With PET-MAD-S 1.6 (machine-learned potential), we obtain for Li2Hg2PSb (R3m) (remark: without LO-TO splitting) an ω_max(Γ) of 304 cm⁻¹.

Calculations on the (10-10) surface of GdCuCd (P-62m) (12.8 Å film) with HSE03 yield a computed bandgap energy of 0.00 eV.

Calculations on Co on Sc's site in YScSe3 (C2/m) (site 2a at 0 0 0) with r2SCAN+rVV10 with HSE06 band edges yield a zero-phonon line (ZPL) for electron capture at q = 0 of 0.88 eV, a reorganization energy for electron capture by the q = 0 defect of 0.40 eV, an average vibrational quantum for electron capture by a centre of charge 0 of 22 meV, a lower-bound Huang-Rhys factor for capture of an electron by the defect with charge 0 of 18.1, a classical electron capture barrier ΔE_b (initial charge 0) of 0.15 eV and a free-to-bound emission peak (radiative electron capture, initial q = 0) of 0.48 eV.

With r²SCAN, we obtain for MnV2 (I4/mmm) ((110) in-plane biaxial strain of -1%) a DOS within ~0.2 eV of E_F of 0.463 states/eV per atom, an average Fermi velocity of 5.214 10⁵ m/s, a strain energy E_s of 2.805 meV atom⁻¹ and a mean biaxial stress (tension positive) of -3.863 GPa.

Calculations on N2ScZr (R-3m) with r²SCAN yield a plasma energy ħω_p of 6.5 eV, a ⟨v_F²⟩^(1/2) of 0.89 ×10⁶ m/s, a logarithmic average phonon frequency ω_log of 39 meV, a root-mean-square phonon energy ħω_2 weighted by electron–phonon coupling of 46 meV, a λ⟨ω²⟩ of 1200 meV² and a phonon energy ħω where cumulative λ(ω) reaches λ/2 of 39 meV.

With r²SCAN, we obtain for WMoO6 (R3m) (+2% uniaxial strain along [0001]) a frequency of the lowest Γ-point optical mode (negative values denote imaginary frequencies) of -51.82 cm⁻¹.

Calculations on Rb2MgAt4 (I4/mmm) with r2SCAN+rVV10 yield an energy separation ΔE to the next valence band of 0.00 eV.

With r2SCAN+U, we obtain for FeNi2O12P3Sr (Imma) a cell volume per atom of 11.7 Å³/atom.